{"compound": "IBrCl", "space_group": "P-1", "method": "rev-vdW-DF2", "total spin moment [μB per formula unit]": 0.00}
{"compound": "WFe4", "space_group": "I4/mmm", "method": "rVV10", "remark": "another spin order may be lower", "total magnetic moment [μB per formula unit]": 8.31}
{"compound": "ZrV2O", "space_group": "Cmmm", "method": "HSE06", "remark": "doubtful: it relaxed to a cell whose proportions differ from the given one's by over 8%; another spin order may be lower", "total magnetic moment [μB per formula unit]": 1.14}
{"compound": "Li6GeSbSe2", "space_group": "I4/mmm", "method": "vdW-DF3-opt2", "total magnetization per formula unit [μB]": 0.00}
{"compound": "PbMg39O40", "space_group": "Fmmm", "method": "r2SCAN", "magnetic moment [μB/formula unit]": 0.00}
{"compound": "LaZrNi10", "space_group": "Pmmm", "method": "r2SCAN", "magnetic moment per formula unit [μB]": 3.26}
{"compound": "Ta4B3", "space_group": "I4_1/amd", "method": "r2SCAN", "magnetic moment [μB per formula unit]": 0.00}
{"compound": "HoMg2Co9", "space_group": "R-3m", "method": "r2SCAN", "remark": "4f moments left out", "total magnetic moment [μB per formula unit]": 14.22}
{"compound": "Al2SiO5", "space_group": "Cmc2_1", "method": "r2SCAN", "total spin moment per formula unit [μB]": 0.00}
{"compound": "cubic perovskite KMnCl3", "method": "DD-r²SCANH", "net moment per formula unit [μB]": 0.00}
{"compound": "CrS", "space_group": "P6_3/mmc", "method": "PBEsol", "remark": "not the ground state", "magnetic moment [μB/formula unit]": 2.37}
{"compound": "CdGaBiSe", "space_group": "P3m1", "method": "r²SCAN+D4", "magnetic moment [μB per formula unit]": 0.00}
{"compound": "LiTi2Tc", "space_group": "P4/mmm", "method": "r2SCAN", "total magnetization per formula unit [μB]": 1.06}
{"compound": "Sn2TaO6", "space_group": "P2_1/c", "method": "r²SCAN+rVV10", "total magnetic moment per formula unit [μB]": 0.00}
{"compound": "CrGe4", "space_group": "Im-3m", "method": "AM05", "remark": "other calculations of this phase find no net moment", "total magnetic moment [μB per formula unit]": 1.56}
{"compound": "KTlBi2", "space_group": "P-3m1", "method": "r²SCAN+rVV10", "magnetic moment per formula unit [μB]": 0.00}
{"compound": "LaBiOSe2", "space_group": "P4/nmm", "method": "optB86b-vdW", "net magnetic moment [μB/formula unit]": 0.00}
{"compound": "Fe2Co2Al", "space_group": "R-3m", "method": "r2SCAN", "total spin moment [μB per formula unit]": 8.50}
{"compound": "FeNi3Si8", "space_group": "Pm-3m", "method": "r2SCAN", "total magnetization per formula unit [μB]": 0.00}
{"compound": "LuHfHO3", "space_group": "P2_1", "method": "r2SCAN", "magnetic moment [μB per formula unit]": 0.00}
{"compound": "ScNiIr6", "space_group": "Fm-3m", "method": "PBEsol", "net magnetic moment [μB/formula unit]": 0.00}
{"compound": "Y2MnFeO6", "space_group": "P2_1/c", "method": "r2SCAN", "remark": "the magnetic order is undecided", "total magnetic moment per formula unit [μB]": 1.0}
{"compound": "TaCoAl", "space_group": "Cmcm", "method": "r2SCAN", "magnetic moment [μB/formula unit]": 0.00}
{"compound": "Rb3Cu2MgF9", "space_group": "Cmcm", "method": "r2SCAN", "total magnetic moment [μB per formula unit]": 0.00}
{"compound": "SrPt2B", "space_group": "P6_222", "method": "r2SCAN", "magnetic moment [μB per formula unit]": 0.00}
{"compound": "MnAu", "space_group": "Pm-3m", "method": "PBE+SOC", "remark": "not the ground state", "total magnetic moment per formula unit [μB]": 4.01}
{"compound": "NbAsO4", "space_group": "Pnna", "method": "HSE06", "magnetic moment [μB/formula unit]": 0.00}
{"compound": "Fe3AlH", "space_group": "Pm-3m", "method": "PBEsol", "total magnetic moment per formula unit [μB]": 6.08}
{"compound": "LaCrOTe2", "space_group": "Pnma", "method": "r2SCAN", "total magnetic moment per formula unit [μB]": 0.00}
{"compound": "RuCo", "space_group": "R-3m", "method": "PBEsol", "remark": "not the ground state; doubtful", "magnetic moment [μB/formula unit]": 0.89}
{"compound": "CsSrBiO3", "space_group": "P-3m1", "method": "r2SCAN", "net magnetic moment [μB/formula unit]": 0.00}
{"compound": "VSbO4", "space_group": "Pbcn", "method": "r²SCAN+rVV10", "total magnetic moment per formula unit [μB]": 0.00}